Simulation summary

Within r²SCAN+rVV10 with HSE06 band edges, the orthorhombic SrZrO₃ (001)/cubic InP (110) interface is found to have a valence band offset E_v(film) − E_v(substrate) of -3.14 eV and a conduction band offset E_c(film) − E_c(substrate) of 0.778 eV. the tetragonal InGaAs₂ (001) [zincblende (100)]/cubic CuBr (100) interface, lattice match 2 was studied in r²SCAN+rVV10 (remark: not checked against measurements), where its valence band offset E_v(film) − E_v(substrate) equals -0.50 eV and its conduction band offset E_c(film) − E_c(substrate) equals -1.13 eV. the tetragonal AlInAs₂ (100) [zincblende (110)]/cubic ZnSe (110) interface was studied in r²SCAN+rVV10 (remark: not checked against measurements), where its valence band offset E_v(film) − E_v(substrate) equals 0.83 eV and its conduction band offset E_c(film) − E_c(substrate) equals 0.18 eV. the cubic CdS (110)/monoclinic Te₂O₅ (001) interface was studied in r²SCAN+rVV10 with HSE06 band edges, where its valence band offset E_v(film) − E_v(substrate) equals 1.83 eV and its conduction band offset E_c(film) − E_c(substrate) equals 0.603 eV. Within r²SCAN+rVV10 with HSE06 band edges, Pmn21 Ag3AsS4(010) on P-3m1 ZrS2(0001) is found to have a valence band offset E_v(film) − E_v(substrate) of 0.89 eV and a conduction band offset E_c(film) − E_c(substrate) of 0.81 eV. the cubic LaP (100)/trigonal Te (101̄0) interface was studied in r²SCAN+rVV10 with HSE06 band edges, where its valence band offset E_v(film) − E_v(substrate) equals -0.02 eV and its conduction band offset E_c(film) − E_c(substrate) equals -0.35 eV. the monoclinic Bi₂In₄S₉ (001)/tetragonal Ga₂AsP (100) [zincblende (110)] interface was studied in r²SCAN+rVV10 with HSE06 band edges, where its valence band offset E_v(film) − E_v(substrate) equals -0.99 eV. Within r²SCAN+rVV10 with HSE06 band edges, the hexagonal InN (0001)B/monoclinic V₂O₅ (001) interface, lattice match 2 is found to have a valence band offset E_v(film) − E_v(substrate) of 2.08 eV and a conduction band offset E_c(film) − E_c(substrate) of -0.0700 eV. the tetragonal CuGaSe₂ (110)/tetragonal Ga₂AsP (100) [zincblende (110)] interface was studied in r²SCAN+rVV10 with dielectric-dependent hybrid r²SCAN band edges (remark: not checked against measurements), where its valence band offset E_v(film) − E_v(substrate) equals -0.01 eV and its conduction band offset E_c(film) − E_c(substrate) equals -0.54 eV. the cubic BaO (100)/monoclinic TaON (111) interface was studied in r²SCAN+rVV10 with HSE06 band edges, where its valence band offset E_v(film) − E_v(substrate) equals 2.22 eV and its conduction band offset E_c(film) − E_c(substrate) equals 2.36 eV. Within r²SCAN+rVV10 with HSE06 band edges, the rhombohedral CaPdF₆ (011̄2)/tetragonal CuBSe₂ (101) interface is found to have a valence band offset E_v(film) − E_v(substrate) of -3.26 eV and a conduction band offset E_c(film) − E_c(substrate) of -1.17 eV. the tetragonal TeO₂ (110)/trigonal Nd₂O₂S (0001) interface was studied in r²SCAN+rVV10 with HSE06 band edges (remark: 4f levels left out), where its valence band offset E_v(film) − E_v(substrate) equals -0.81 eV and its conduction band offset E_c(film) − E_c(substrate) equals -0.58 eV. Within r²SCAN+rVV10 with HSE06 band edges, the rhombohedral Sb₂TeSe₂ (0001)/tetragonal CsAuCl₃ (112) interface is found to have a valence band offset E_v(film) − E_v(substrate) of 0.56 eV. Within r²SCAN+rVV10 with dielectric-dependent hybrid r²SCAN band edges, F-43m ZnSe(110) on Fd-3m Ge(110) is found to have a valence band offset E_v(film) − E_v(substrate) of -1.74 eV. Experimentally, the interface of Ge with ZnSe has a valence band offset of 1.52 eV (Ge's edge is the higher). Within r²SCAN+rVV10 with HSE06 band edges, the orthorhombic AlGaN₂ (010) [wurtzite (10-10)]/monoclinic LaNbO₄ (110) interface is found to have a valence band offset E_v(film) − E_v(substrate) of 1.00 eV and a conduction band offset E_c(film) − E_c(substrate) of 0.13 eV. Within r²SCAN+rVV10 with HSE06 band edges, Fm-3m CaSe(100) on Fd-3m ZnAl2O4(100) is found to have a valence band offset E_v(film) − E_v(substrate) of 2.69 eV and a conduction band offset E_c(film) − E_c(substrate) of -0.51 eV.